Simulation summary

MgPt₄Al₄ [P4/m], wavelength: 633, thickness: 10 by DFT-PBE => smallest principal value of ħω_p 4.70 eV, R at 633 nm 54 %, −ε_1/ε_2 at 633 nm 0.38, CIE 1976 lightness (L*) 78, a* (redness/greenness) 0.00, b* value 2